Simulation summary

compound, space group, method, remark, energy relative to the composition-weighted average of Cd3Hg3Se2Te4 and Cd3Hg3Se2S4 in their Cm forms [meV/atom]
monoclinic Cd3Hg3Se2TeS3, "Cm, #8", HSE06, doubtful: it includes the strain energy of another functional's geometry, 18.92